First-principles data

orthorhombic YGe₃ [No. 63] | r²SCAN | unit cell volume (16 atoms) 330.8 Å³
Al3RhO6 [R3] | r²SCAN | cell volume V (hexagonal axes, 30 atoms) 271.2 Å³ | volume per atom 9.040 Å³
monoclinic Zr₅NbN₅ [No. 12] | PET-OMAD-S (machine-learned potential) | volume of the unit cell (22 atoms) 277.0 Å³ | volume per atom 12.59 Å³
Hg6S5Se [P3m1] | Stillinger-Weber (force field) | conventional cell volume (Z = 1) 307.1 Å³
rhombohedral ZrInTe₂ [No. 166] | r2SCAN+rVV10 | unit cell volume (hexagonal axes, Z = 3) 348.2 Å³
rhombohedral Ru₂La₄Cl [No. 166] | r2SCAN+rVV10 | unit cell volume (hexagonal axes) 602.9 Å³ | number of formula units Z 3
orthorhombic gadolinium aluminate | r2SCAN+rVV10 | conventional cell volume (Z = 4) 205.6 Å³
rhombohedral BeMg₃STe₃ [No. 160] | r²SCAN | conventional cell volume (hexagonal axes) 668.1 Å³ | number of formula units Z 3
orthorhombic VMo₃ [No. 63] | MACE-MPA-0 (machine-learned potential) | unit cell volume 243.4 Å³ | number of atoms in the cell 16 | volume per atom 15.21 Å³
tetragonal ZnKAsO₄ [No. 82] | r²SCAN | volume of the unit cell 239.1 Å³ | number of atoms in the cell 14
cubic SnFeTh [No. 216] | r²SCAN | volume of the unit cell (Z = 4) 292.1 Å³
La2CoMnO6 [P21/c] | r2SCAN+U | cell volume (20 atoms) 237.0 Å³